First-principles data

compound & symmetry & theory & result \\
\hline
Pb2CaSbBr2Cl & P4/mmm & rev-vdW-DF2 & unit cell volume 245.5 Å³; number of atoms in the cell 7 \\
Sr2ZrPbO6 & Amm2 & MACE-MPA-0+D3(BJ) (machine-learned potential) & unit cell volume (Z = 2) 302.3 Å³ \\